HfZrSe₄ in I4̄m2, no. 119; PBE; unit-cell volume: 325.1 Å³; number of formula units Z: 2
In₃LaAs₂ in P3̄m1, no. 164; LDA; cell volume V: 139.8 Å³; number of formula units Z: 1
BaSrF2I2 in R-3m; PBEsol; unit cell volume (hexagonal axes): 568.6 Å³; number of formula units Z: 3; volume per atom: 31.59 Å³
Al₃In in I4/mmm, no. 139; r²SCAN; unit-cell volume: 147.6 Å³; number of formula units Z: 2; volume per atom: 18.45 Å³
Ba₂EuCu₆Al₃ in C2/m, no. 12; r²SCAN; conventional cell volume: 528.9 Å³; number of atoms in the cell: 24
LiNbO3-type LiTaO₃; CHGNet 0.3.0 (machine-learned potential); conventional cell volume (hexagonal axes, Z = 6): 328.1 Å³
Cd2Mg4S5Se in R3m; PBE0; unit-cell volume (hexagonal axes, 36 atoms): 869.6 Å³
Ca₂Ir₄ZnP₃ in P4̄m2, no. 115; r²SCAN; cell volume (10 atoms): 162.6 Å³